Simulation summary

r²SCAN gives Co8Au in I4/mmm an energy above the convex hull of 91 meV per atom, a cohesive energy of the solid of 4.49 eV per atom, an electronic density of states at the Fermi level N(EF) of 0.64 per eV per atom, a bare linear specific-heat coefficient γb of 13.68 mJ/(mol K²), a volumetric mass density of 10.65 g/cc and a SOC-corrected formation energy of 0.082 eV per atom.
r²SCAN predicts that TaNiRuPd in Pmmm has an energy above the convex hull of 47 meV per atom, a cohesive energy of the solid of 6.07 eV per atom, an electronic density of states at the Fermi level N(EF) of 0.54 per eV per atom, a bare linear specific-heat coefficient γb of 5.08 mJ/(mol K²), a volumetric mass density of 13.32 g/cc and a SOC-corrected formation energy of -0.323 eV per atom.